{"formula": "Ba-Ir-Cd compound BaIr2Cd", "sg": "R-3m", "xc": "PET-OMat-S (machine-learned potential)", "cell volume V (hexagonal axes) [Å³]": 323.4, "number of atoms in the cell": 12}
{"formula": "GdS2", "sg": "P21/c", "xc": "PBEsol", "cell volume V (12 atoms) [Å³]": 236.9, "volume per atom [Å³]": 19.74}
{"formula": "ordered Al0.5Ga0.5N", "sg": "P3m1", "xc": "PET-MAD-S 1.6 (machine-learned potential)", "cell volume V (4 atoms) [Å³]": 43.62, "volume per atom [Å³]": 10.90}
{"formula": "Pt2Te2SeS", "sg": "Pm", "xc": "AM05", "cell volume V (6 atoms) [Å³]": 127.5, "volume per atom [Å³]": 21.26}
{"formula": "Hf2NTe", "sg": "Pmm2", "xc": "LDA", "cell volume V (4 atoms) [Å³]": 67.67}
{"formula": "AgAsO3", "sg": "C2/c", "xc": "PBE", "cell volume V (40 atoms) [Å³]": 634.3, "volume per atom [Å³]": 15.86}
{"formula": "iron bismuth telluride (FeBiTe)", "sg": "P21/c", "xc": "PET-OMat-S (machine-learned potential)", "cell volume V [Å³]": 262.9, "number of atoms in the cell": 12}
{"formula": "Zr-Cr-Ir-Pt compound Zr6Cr3IrPt2", "sg": "Cmmm", "xc": "HSE06", "remark": "doubtful", "cell volume V (Z = 2) [Å³]": 440.0}
{"formula": "manganese hafnium antimonide (MnHfSb2)", "sg": "P-3m1", "xc": "PET-OMat-S (machine-learned potential)", "cell volume V [Å³]": 89.21, "number of atoms in the cell": 4, "volume per atom [Å³]": 22.30}
{"formula": "HfSeS", "sg": "P3m1", "xc": "r²SCAN", "cell volume V (3 atoms) [Å³]": 75.15, "volume per atom [Å³]": 25.05}
{"formula": "Hf4NbMo", "sg": "Cmmm", "xc": "r²SCAN", "cell volume V [Å³]": 243.6, "number of atoms in the cell": 12}
{"formula": "K2HgSiSSe3", "sg": "Cm", "xc": "PBEsol", "cell volume V (16 atoms) [Å³]": 444.7, "volume per atom [Å³]": 27.79}
{"formula": "magnesium vanadium oxide (MgVO3)", "sg": "R3c", "xc": "r²SCAN", "cell volume V (hexagonal axes, 30 atoms) [Å³]": 293.4}
{"formula": "tungsten phosphide (WP)", "sg": "P-6m2", "xc": "MACE-MPA-0 (machine-learned potential)", "cell volume V (2 atoms) [Å³]": 28.77, "volume per atom [Å³]": 14.38}
{"formula": "Fe3Al2Si3O12", "sg": "Ia-3d", "xc": "r2SCANh", "cell volume V (160 atoms) [Å³]": 1518}
{"formula": "Pb3SnTi2O9", "sg": "Pmm2", "xc": "r²SCAN", "cell volume V (15 atoms) [Å³]": 196.4, "volume per atom [Å³]": 13.09}
{"formula": "Zr-Ni-Al compound ZrNi4Al8", "sg": "I4/mmm", "xc": "r²SCAN", "cell volume V [Å³]": 357.2, "number of formula units Z": 2}
{"formula": "mercury manganese telluride (HgMn4Te4)", "sg": "I4/mmm", "xc": "r2SCAN+rVV10", "cell volume V [Å³]": 522.2, "number of formula units Z": 2}
{"formula": "K3CrO8", "sg": "I-42m", "xc": "r²SCAN", "cell volume V (Z = 2) [Å³]": 339.7, "volume per atom [Å³]": 14.15}
{"formula": "KNaRuF6", "sg": "P-31c", "xc": "r²SCAN", "cell volume V (Z = 2) [Å³]": 303.1, "volume per atom [Å³]": 16.84}
{"formula": "ScYAl2As4", "sg": "I4/mmm", "xc": "SevenNet-0 (machine-learned potential)", "cell volume V (16 atoms) [Å³]": 342.2, "volume per atom [Å³]": 21.39}
{"formula": "potassium hafnium niobium oxide (K2HfNbO6)", "sg": "Fm-3m", "xc": "PBEsol", "cell volume V [Å³]": 536.4, "number of formula units Z": 4, "volume per atom [Å³]": 13.41}
{"formula": "strontium lutetium copper selenide (SrLuCuSe3)", "sg": "Cmcm", "xc": "HSE03", "cell volume V (24 atoms) [Å³]": 576.6}
{"formula": "o-phosphorus pentoxide", "xc": "PBEsol", "cell volume V [Å³]": 728.5, "number of atoms in the cell": 56}
{"formula": "Sc-Ni-Ga compound Sc2NiGa", "sg": "P4/mmm", "xc": "r2SCAN+rVV10", "cell volume V (Z = 1) [Å³]": 67.84, "volume per atom [Å³]": 16.96}
{"formula": "half-Heusler LuPtBi", "sg": "F-43m", "xc": "vdW-DF2", "cell volume V [Å³]": 326.0, "number of atoms in the cell": 12, "volume per atom [Å³]": 27.17}
{"formula": "Ni-Fe compound NiFe2", "sg": "C2/m", "xc": "PBEsol", "cell volume V [Å³]": 62.07, "number of atoms in the cell": 6}
{"formula": "cesium rubidium cobalt oxide (Cs2Rb2Co2O5)", "sg": "C2/c", "xc": "PBE+U", "cell volume V [Å³]": 953.0, "number of formula units Z": 4}
{"formula": "W-Ni compound WNi2", "sg": "I4/mmm", "xc": "r²SCAN", "cell volume V (Z = 2) [Å³]": 73.01}
{"formula": "GeH2Cl2", "sg": "Cmc21", "xc": "rev-vdW-DF2", "cell volume V [Å³]": 434.8, "number of atoms in the cell": 20}
{"formula": "Na5AlSe2S2", "sg": "P21", "xc": "PBEsol", "cell volume V (20 atoms) [Å³]": 469.6}
{"formula": "BiSbSTe2", "sg": "R3m", "xc": "PBE+D3(BJ)", "cell volume V (hexagonal axes) [Å³]": 441.2, "number of atoms in the cell": 15}